- Li3NbO4 (I-42m): DFT (PBEsol) volume of the conventional unit cell (Z = 2) 181.0 Å³
- Cr3Ni9Al4 (P4/mmm): DFT (PBE) cell volume V 190.4 Å³, number of formula units Z 1, volume per atom 11.90 Å³
- infinite-layer CaCuO2: revPBE volume of the conventional unit cell 49.29 Å³, number of formula units Z 1, volume per atom 12.32 Å³
- Mn2RuGa3 (P4/mmm): DFT (PBEsol) (remark: doubtful: it relaxed to a cell whose proportions differ from the given one's by over 8%) conventional cell volume 77.05 Å³, number of formula units Z 1
- AgAlTe2 (Ibam): r2SCAN+rVV10 unit cell volume (Z = 4) 463.7 Å³
- Y7Ta3O18 (P-1): DFT (r2SCAN) unit cell volume (56 atoms) 714.6 Å³
- Co3Pt8 (C2/m): DFT (PBEsol) conventional cell volume 306.6 Å³, number of formula units Z 2, volume per atom 13.94 Å³
- Bi10Se3 (R-3m): r2SCAN+rVV10 unit-cell volume (hexagonal axes) 1281 Å³, number of formula units Z 3